Computed values

[r2SCAN+U] BeMnAlO4 (Pnma): atomic volume = 8.8 Å³/atom
[r2SCAN] Cu3MnO5 (C2221): net magnetic moment μ = 0.00 μB/atom
[r2SCAN+rVV10] LiAsF6 (Fm-3m): minimum optical phonon frequency at q = 0 = -69 cm⁻¹, wavenumber of the highest vibrational mode at the Brillouin zone center with TO–LO splitting = 768 cm⁻¹
[PBE] ordered Ge0.375Si0.625 (R3m), Ga-for-Ge substitution (site 3 of 3), 1 in 12: energy of substitution = 0.49 eV
[PBEsol] TiMo3 (P2/m), on the lattice of WMo3: density of states within about 0.2 eV of the Fermi energy = 0.838 states/eV per atom, ⟨vF⟩ = 4.381 10⁵ m/s, ħω_p (directional average) = 6.475 eV, mean ρ0 × λ over crystal directions = 7.255 10⁻¹⁶ Ω m²
[the Bethe-Salpeter equation (on r2SCAN's bands)] double perovskite Ba2ScNbO6: BSE-calculated electron–hole binding energy of the lowest-lying spin-singlet exciton = 0.599 eV, energy of the first bright exciton relative to the lowest singlet exciton = 423 meV, energy of the first non-dark singlet exciton relative to the lowest singlet = 423 meV, total oscillator strength of the lowest bright exciton = 2.40 per nm³, first bright exciton's oscillator strength in its most strongly absorbed polarisation = 2.4 per nm³, singlet–triplet exchange splitting of the lowest exciton = 116.3 meV
[r2SCAN] LiOsO3 (R-3): net magnetic moment μ = 0.60 μB/atom
[r2SCAN+rVV10] NaLaGeSe4 (I222): formation energy from the elements = -1.23 eV per atom
[RPBE] Nb2Zr2CN (P4mm): atomic volume = 15.4 Å³/atom
[r2SCAN] CeHgAsN (P4/nmm): D_calc = 9.07 g/cm^3, cohesive energy = 3.90 eV per atom
[HSE06] Sr3Br2F4 (I4/mmm): atomic volume = 20.4 Å³/atom
[r2SCAN] Mg2Ni2H (P4/mmm): D_calc = 4.81 g/cm^3, ΔE vs. competing phases = 49 meV per atom, cohesive energy = 3.16 eV per atom, Fermi-level density of states = 0.40 per eV per atom
[r2SCAN] YbCuP (P-62m): D_calc = 8.86 g/cm^3, cohesive energy = 4.05 eV per atom, Fermi-level density of states = 0.11 per eV per atom
[PBEsol with the coupling to phonons] Au4PbSb3 (Imm2): Sommerfeld coefficient = 10.61 mJ/(mol K²)
[r2SCANh] AgInTe2 (I-42d): calculated energy gap = 1.07 eV [measured: band gap = 1.0 eV (bulk)]
[HSE06] ordered Na0.5Li0.5AlS2 (Pc): calculated Eg^dir = 5.12 eV
[PBEsol] SrAgTeF (P4/nmm) (remark: without LO-TO splitting): highest phonon wavenumber at q = 0 (without LO–TO splitting) = 253 cm⁻¹
[r2SCAN] CsAl3 (I-4m2): net magnetic moment μ = 0.00 μB/atom
[r2SCAN] Y3Al4C5 (P3m1): D_calc = 4.19 g/cm^3, cohesive energy = 5.68 eV per atom, Fermi-level density of states = 0.283 per eV per atom
[r2SCAN] CoIn (P6/mmm): largest site-resolved magnetic moment = 1.72 Bohr magnetons, saturation magnetization = 0.52 T, absolute value of the spin polarization at EF = 54 %, energy advantage of parallel spin alignment over the best alternative arrangement = 8.1 meV per magnetic atom
[PBEsol] Ag (Fm-3m): ⟨vF⟩ = 14.12 10⁵ m/s, ħω_p (directional average) = 9.206 eV, mean ρ0 × λ over crystal directions = 8.345 10⁻¹⁶ Ω m² [measured: plasma energy = 9.2 eV (Drude fit with constant interband permittivity)]
[HSE06] SbOCl (Pnma): calculated Eg^dir = 3.22 eV
[r2SCAN+U] Fe8O9 (R-3): largest site-resolved magnetic moment = 3.97 Bohr magnetons, saturation magnetization = 0.00 T, energy advantage of parallel spin alignment over the best alternative arrangement = -72 meV per magnetic atom
[r2SCAN] LaCeRu4 (F-43m): D_calc = 10.36 g/cm^3, cohesive energy = 5.70 eV per atom, Fermi-level density of states = 0.62 per eV per atom
[PET-MAD (on structures that it relaxed, not DFT)] LiBa2P (P63/mmc), (0001) slab: N2 dissociation barrier starting from the gas-phase molecule, with energies and relaxed structures from a machine-learned interatomic potential = 1.16 eV, N2 dissociation barrier from the adsorbed state, with energies and relaxed structures from a machine-learned interatomic potential = 2.20 eV
[r2SCAN+D4] CuTeSeCl (P21/c): atomic volume = 25.3 Å³/atom
[PBEsol] ordered Rb0.75K0.25Cl (Pm-3m): shear modulus (VRH average) = 8.70 GPa, E_VRH = 22.31 GPa, max. Γ phonon freq. (computed cell) = 133.0 cm⁻¹, mixing enthalpy with respect to Fm-3m KCl and Fm-3m RbCl = 5.723 meV per atom, Poisson's ratio from the Hill-averaged bulk and shear moduli = 0.282, longitudinal acoustic velocity (polycrystalline average) = 3.278 km/s [measured: Rb0.75K0.25Cl (alloy, rock salt, Fm-3m): shear modulus = 7.92 GPa (300 K, Hill average from single-crystal stiffnesses, resonance), Poisson's ratio = 0.293 (300 K, Hill average from single-crystal stiffnesses, resonance), longitudinal speed of sound = 3.203 km/s (300 K, Hill average from single-crystal stiffnesses, resonance)]
[r2SCAN+rVV10, averaged at 300 K] 1T-Sc2CCl2 (P-3m1): mean hole effective mass mh* = 1.90 m_e
[r2SCAN] Eu3Al2P4 (C2/c): D_calc = 4.97 g/cm^3, cohesive energy = 4.23 eV per atom, Fermi-level density of states = 0.07 per eV per atom [measured: Eu3Al2P4 (phase not stated): density = 4.858 g/cm³ (single crystal, 200 K, X-ray density, X-ray diffraction)]
[HSE06] La2SnCl2 (R-3m): calculated Eg^dir = 0.76 eV
[r2SCAN] ordered LiMg0.5Hg0.5 (Fm-3m): intrinsic resistivity at 300 K = 10.4 micro-ohm cm
[r2SCAN+rVV10] 1T-SiTe2: hyperbolic window width ΔE = 0.30 eV, chroma = 8, lightness L* = 66, a* (CIE 1976 L*a*b*) = 8, CIE b* = -1, minimum plasma energy over polarizations = 1.67 eV